Q: What does r²SCAN+rVV10 give for HfLaSe₃ (C2/m)?
A: The magnetic moment per atom is 0.00 μ_B/atom.

Q: What does r²SCAN give for Zn₅Ni₂La (Immm)?
A: The formation energy from the elements is -0.29 eV atom⁻¹.

Q: What does r²SCAN give for ZnIr₂Ca₃ (R3̄c)?
A: The real part ε1 of the complex permittivity for 633 nm light is -2.1 and the imaginary part of the dielectric function at 633 nm is 12.

Q: What does r²SCAN+rVV10 give for ordered CrSeI₀.₅Br₀.₅ (Pmm2)?
A: The magnetic moment per atom is 1.00 μ_B/atom.

Task: estimate the MS0 result for Al₉AgMoW (P312).
Answer: cell volume per atom 15.4 Å3/atom

Q: What does PET-MAD-S 1.6 (machine-learned potential) give for orthorhombic CuSrO₂?
A: The frequency of the lowest Γ-point optical mode (negative values denote imaginary frequencies) is 84.41 cm⁻¹.

Q: What does r²SCAN+rVV10 give for In₂Te₅(I) (Cc)?
A: The avg. on-site spring constant k of In is 110 N/m and the avg. on-site spring constant k of Te is 82 N/m.

Q: What does HSE give for Nb on the Ta site (Nb_Ta) in ordered LiTa₀.₂₅Nb₀.₇₅O₃ (R3) (remark: further charges may be stable)?
A: The ε(4+/3+) − Ev is 0.89 eV, the Ec − ε(4+/3+) is 4.22 eV, the ε(3+/2+) − Ev is 1.00 eV, the Ec − ε(3+/2+) is 4.11 eV, the ε(2+/0) − Ev is 1.03 eV and the Ec − ε(2+/0) is 4.09 eV.

Q: What does r²SCAN give for CuRh₄Hf₅ (P4/mmm)?
A: The spectral width of the indefinite-permittivity range is 0.00 eV and the ⟨ε2^inter⟩ (800–2500 nm) is 35.

Task: estimate the r²SCAN with HSE06 band edges result for InP(110) with a Sr overlayer (remark: this method failed a lab check: a barrier's change between two contacts on one III–V crystal; this method failed a lab check: a barrier's change between two nitrides or other such compounds on Si or Ge).
Answer: n-type Schottky barrier 0.15 eV and p-type Schottky barrier 1.19 eV

Task: estimate the r²SCAN result for the 99Ru Mössbauer spectrum of Li3RuH7 (P42/mnm).
Answer: ruthenium isomer shift referenced to metallic ruthenium -0.04 mm/s, electric quadrupole interaction parameter eQV_zz for ruthenium -0.69 mm/s, Vzz at the Ru nucleus -8.87 ×10²¹ V/m² and asymmetry parameter of the electric field gradient at Ru 0.12

Q: What does r²SCAN+rVV10 give for Cs3TmSc2Te6 (C2/m)?
A: The me* along a is 0.50 m0, the b-axis electron effective mass is 0.50 m0 and the conduction-band effective mass normal to the (001) plane is 0.76 m0.

Q: What does r²SCAN+rVV10 give for amorphous Sb49Ge19Te32 (remark: a learned potential made the glass; this method failed its lab check; its conductivities tend to be low)?
A: The thermal conductivity (Allen-Feldman, 100 K) is 0.154 W/m-K, the thermal conductivity (Allen-Feldman, 150 K) is 0.161 W/m-K, the thermal conductivity (Allen-Feldman, 200 K) is 0.163 W/m-K, the thermal conductivity (Allen-Feldman, 250 K) is 0.164 W/m-K, the thermal conductivity (Allen-Feldman, 400 K) is 0.165 W/m-K and the thermal conductivity (Allen-Feldman, 500 K) is 0.166 W/m-K.

Task: estimate the r²SCAN result for ZnGa4Al2 (P21/m).
Answer: number of electrons in occupied 3p states per Al atom 2.0 and centre of gravity of the occupied Al 3p states with respect to the Fermi energy -4.29 eV

Task: estimate the DFT-LDA result for AgNi₂Pt₃ (P4/mmm) (remark: doubtful).
Answer: formation energy from the elements -0.03 eV atom⁻¹

As measured, Cr2O3 (R-3c) has an ordered moment of 2.8 μB (for Cr, 4.2 K).
Q: What does DFT-LDA give for Cr₂O₃ (Immm) (parallel spin configuration)?
A: The maximum spin magnetic moment on a single atom is 2.500 Bohr magnetons.

Task: estimate the EAM (force field) result for AuCuTi (P6/mmm) (superlattice with a 1 + 1 repeat).
Answer: elastic stiffness coefficient c44 8.48 GPa, isotropic Poisson ratio (VRH) 0.407, vL (polycrystal) 3.751 km s⁻¹, speed of sound (shear waves, polycrystal) 1.484 km s⁻¹ and Debye temperature from elastic constants 197.8 K

Q: What does r²SCAN give for Ga₁₀AgLa₂ (I4/mmm)?
A: The mean atoms-in-molecules (AIM) basin volume for La is 23.5 Å3, the mean atoms-in-molecules (AIM) basin volume for Ag is 19.4 Å3 and the mean atoms-in-molecules (AIM) basin volume for Ga is 19.4 Å3.

Task: estimate the PET-OMat-S (machine-learned potential) result for PdMoTiHf (P4mm).
Answer: bulk modulus B 153 GPa

Q: What does r²SCAN + SOC give for ordered FeSb₀.₅As₁.₅ (Pm)?
A: The spin part of the magnetisation is 0.11 T.

Q: What does r²SCAN+U give for Tl2NpCl6 (P21/c)?
A: The number of electrons in occupied 6s states per Tl atom is 2.0, the centre of gravity of the occupied Tl 6s states with respect to the top of the valence band is -2.81 eV, the number of electrons in occupied 6p states per Tl atom is 0.6, the number of electrons in occupied 6d states per Np atom is 2.1, the number of electrons in occupied 5f states per Np atom is 3.8 and the centre of gravity of the occupied Np 5f states with respect to the top of the valence band is -0.89 eV.

Q: What does r²SCAN+rVV10 give for P63/mmc MoS2(0001) on Pna21 MgSiN2(010)?
A: The work of separation (WoS) is 0.38 J/m2, the minimum atom–atom distance between film and substrate is 2.86 Å and the interfacial dipole is -0.02 eV.

Q: What does HSE give for In₉Mo₂Nb (Fmmm)?
A: The cell volume per atom is 20.2 Å3/atom.

Task: estimate the r²SCAN result for Rh₂Mg₂La (P4/mbm).
Answer: elastic modulus c11 123 GPa, elastic modulus c12 118 GPa, elastic modulus c13 51.8 GPa, elastic modulus c33 135 GPa, elastic modulus c44 35.3 GPa and elastic modulus c66 45.6 GPa